Calculated properties

Au5In in R32 by r2SCAN meta-GGA -> cell volume (hexagonal axes) 325.7 Å³, number of formula units Z 3
rock-salt zirconium nitride in Fm-3m by GGA-PBE -> cell volume V 96.34 Å³, number of atoms in the cell 8
CsAlSbCl7 in Cc by GGA-PBE -> unit cell volume (40 atoms) 1564 Å³
Li2AuN3 in R-3m by r2SCAN meta-GGA -> unit cell volume (hexagonal axes) 399.6 Å³, number of atoms in the cell 36
YMnAl in Imma by r2SCAN meta-GGA -> cell volume 241.8 Å³, number of formula units Z 4, volume per atom 20.15 Å³
LaNiGa5 in P4/mmm by DFT-LDA -> volume of the conventional unit cell 124.0 Å³, number of atoms in the cell 7
Ti2Al3 in P4/m by PET-OMat-S (machine-learned potential) -> volume of the conventional unit cell 160.5 Å³, number of atoms in the cell 10
AlSiTe in C2/m by r2SCAN+rVV10 -> volume of the conventional unit cell 325.5 Å³, number of formula units Z 4
RbBe2F5 in C2 by r2SCAN meta-GGA -> conventional cell volume (Z = 2) 224.6 Å³
AgSnSi2Te4 in P2/m by GGA-PBEsol -> volume of the unit cell (8 atoms) 200.5 Å³, volume per atom 25.07 Å³
Ti2CuAl2 in I4mm by EAM (force field) -> cell volume 162.8 Å³, number of atoms in the cell 10
Sn5Si2C in P3m1 by TM -> conventional cell volume (8 atoms) 203.5 Å³
ordered Ge0.25Si0.75 in Pmn21 by GFN1-xTB (tight binding) -> volume of the unit cell 180.3 Å³, number of atoms in the cell 8, volume per atom 22.54 Å³
HfGa2Al in I4/mmm by TM -> unit cell volume (8 atoms) 131.1 Å³, volume per atom 16.39 Å³
diiron carbide in I4/mcm by PET-OMat-S (machine-learned potential) -> conventional cell volume 104.7 Å³, number of atoms in the cell 12
CoMn2S3 in I-42d by r2SCAN+U+rVV10 -> unit cell volume 1002 Å³, number of atoms in the cell 48
manganese orthosilicate in Fd-3m by GGA-PBEsol (remark: not the ground state) -> unit cell volume 580.5 Å³, number of atoms in the cell 56
Sc6InN7 in R-3m by MACE-MPA-0 (machine-learned potential) -> cell volume V (hexagonal axes) 492.5 Å³, number of atoms in the cell 42, volume per atom 11.73 Å³
RuAsTe in P21/c by HSE06 hybrid DFT -> cell volume V (Z = 4) 233.1 Å³
HgMgS2 in P3m1 by MACE-MPA-0 (machine-learned potential) -> unit cell volume (4 atoms) 100.6 Å³
Ta4NbW in C2/m by GGA-PBEsol -> unit cell volume 206.9 Å³, number of atoms in the cell 12, volume per atom 17.25 Å³
ordered Zn0.25Hg0.75S0.5Se0.5 in C2 by HSE06 hybrid DFT -> unit cell volume 415.2 Å³, number of atoms in the cell 16, volume per atom 25.95 Å³
cubic copper nitride by PBEsol+U -> unit cell volume (4 atoms) 55.29 Å³, volume per atom 13.82 Å³
BaCuSeF in P4/nmm by r2SCAN meta-GGA -> conventional cell volume 163.3 Å³, number of formula units Z 2
aluminum nitride in P-6m2 by vdW-DF -> volume of the unit cell (Z = 2) 52.28 Å³
PbInS2 in R-3m by r2SCAN meta-GGA -> cell volume V (hexagonal axes, Z = 3) 290.8 Å³
Li2NbOsS6 in R-3 by GGA-PBEsol -> cell volume (hexagonal axes) 512.6 Å³, number of atoms in the cell 30
Zr2VIr5B2 in P4/mbm by GGA-PBE -> cell volume 279.4 Å³, number of atoms in the cell 20
NbBe5 in P6/mmm by r2SCAN meta-GGA -> volume of the unit cell 57.06 Å³, number of formula units Z 1
Sc6Se2S3 in C2/m by GGA-PBEsol -> unit-cell volume 421.7 Å³, number of formula units Z 2, volume per atom 19.17 Å³
ZrV2C in Cmcm by r2SCAN meta-GGA -> volume of the conventional unit cell (Z = 4) 205.7 Å³
MnCoPtNi in Pmmm by PET-OMat-S (machine-learned potential) -> unit cell volume 50.07 Å³, number of atoms in the cell 4